Compound	Space group	Method	Colour CIELAB (L*)	Colour CIELAB (a*)	Colour CIELAB (b*)	Colour CIELAB (C*)
Hf₃Ti	P6₃/mmc	DFT (r2SCAN)	81	-4	2	4
Ti₄VH₁₀	I4/m	DFT (r2SCAN)	78	1	5	5
Sr₃Re₂O₉	R3̄m	DFT (r2SCAN)	30	-7	-22	23
Ti₃Nb₃Au₂	R32	DFT (r2SCAN)	85	2	2	3
Hf2CP	R-3m	DFT (r2SCAN)	69	-1	3	3
TiW₂	Fmmm	DFT (r2SCAN)	78	2	3	4
La₂Pd₆GaSi	Pmmn	DFT (r2SCAN)	78	1	7	7
tetragonal Fe₂B	-	DFT (r2SCAN)	78	0.00	1	1
HfTaMn	Imma	DFT (r2SCAN)	81	-1	1	2
Ta₈Al₇	P4₂/mnm	DFT (r2SCAN)	80	1	1	2
Au8Zn3Ga2	Cmmm	DFT (r2SCAN)	92	2	8	9
La2Pd3Si	Fmmm	DFT (r2SCAN)	74	7	0.00	7
Hf₃CBi	Cmcm	DFT (r2SCAN)	73	3	6	7
Sc₆Ge₂SbS₃	C2/m	DFT (r2SCAN)	71	0.00	4	4
Sc5Ir4In	P4/mmm	DFT (r2SCAN)	76	4	11	12
Ba2Rh3PtSn4	P-4m2	DFT (r2SCAN)	77	1	10	10
Mo₃Al₂GeSi₃	C2	DFT (r2SCAN)	74	1	0.00	1
Mg₄Ga₅Al₂	P2/m	DFT (r2SCAN)	94	-1	5	5
TiZn₁₃	C2/m	DFT (r2SCAN)	85	0.00	-1	1
Ta₂Ru₅CuB₂	P4/mbm	DFT (r2SCAN)	79	0.00	-1	1
La₄Rh₃Ga₁₆	P4/mmm	DFT (r2SCAN)	82	-1	2	2
Ir2Pt	P-3m1	DFT (r2SCAN)	89	1	2	2
Zr₂NbRh₅	Pbam	DFT (r2SCAN)	78	0.00	2	2
NbNiRhIr	Pmmm	DFT (r2SCAN)	84	-1	1	1